Simulation summary

compound  space group  case  experiment  method  calculated minimum direct band gap [eV]
SiC  P42/mnm, #136  under biaxial strain of -1.6% in the (001) plane  unstrained SiC (cubic, F-43m): smallest direct gap 6.0 eV (300 K)  DFT-HSE06  3.497
B7NP6  I-4m2, #119  -  -  DFT-HSE06  1.350
Mg2ZnO3  Immm, #71  external pressure of 4 GPa  -  DFT-HSE06  5.569